TlAg2GaF6 in R-3 was studied in r²SCAN, where its mean electron mass equals 0.81 electron masses.

Within PBEsol, ZrGeSiN4 in Imma, no. 74 is found to have a shear modulus (Hill average) of 127.7 GPa, a Young's modulus (Hill average) of 321.9 GPa, a Poisson's ratio (Hill average) of 0.260, a longitudinal speed of sound in a polycrystal of 8.459 km/s and a transverse speed of sound in a polycrystal of 4.816 km/s.